Calculated properties

Formula & Symmetry & Case & Method & Remark & Result \\
\hline
intermetallic Ni5PdIn9 & P31m, trigonal & - & BEEF-vdW & doubtful: it includes the strain energy of another functional's geometry & formation energy from the elements -0.16 eV per atom \\
junction between PbHfO3 and LaYO3 (substrate: LaIn0.75Y0.25O3(001)) & - & - & a dielectric-dependent hybrid + spin-orbit coupling & this method failed a lab check: barrier for electrons & CBM of LaYO3 relative to PbHfO3 3.067 eV \\
Co2 Hf2 In1 Ir2 Pb1 & P-4m2, tetragonal & - & r²SCAN & - & density of electronic states g(E) within roughly 0.2 eV on either side of the Fermi level 0.292 states/eV per atom; spin polarization ratio near the Fermi energy 46.84 %; largest local spin magnetic moment μ_spin 1.670 Bohr magnetons \\
anatase titanium(IV) oxide & - & Mo(Ti) center & HSE06 & further charges may be stable & zero-phonon transition energy for hole capture by the q = +1 defect 2.79 eV; relaxation energy for hole capture in charge state +1 0.94 eV; mean phonon energy ħω for hole capture at q = +1 85 meV; Huang–Rhys factor (lower bound) for hole capture in the +1 charge state 11.0; classical energy barrier for hole capture by multiphonon emission at charge +1 0.92 eV; emission peak energy for radiative hole capture in charge state +1 1.85 eV \\
Ca(AsF6)2 (calcium hexafluoroarsenate) & I-42d, tetragonal & - & r²SCAN & - & electron polaron coupling constant α 5.69; average LO phonon energy 43 meV \\
HfTi2Si2 & P4/mbm & - & PBEsol & - & formation energy from the elements -0.82 eV per atom \\
Cs4 H1 I1 Te1 & I4mm, tetragonal & - & r2SCAN+rVV10 & - & Cs 5p orbital occupancy per atom 6.0; Cs 5p-band center vs. VBM (occupied states) -8.76 eV; H 1s orbital occupancy per atom 1.7; H 1s-band center vs. VBM (occupied states) -0.91 eV; Te 5s orbital occupancy per atom 1.8; Te 5s-band center vs. VBM (occupied states) -8.74 eV \\
Ba2P2S6 (barium hexathiodiphosphate(IV)) & P2_1/c, monoclinic & V(Ba) (q = 0) center, Ba-rich chemical potentials & r²SCAN & - & formation enthalpy 8.58 eV \\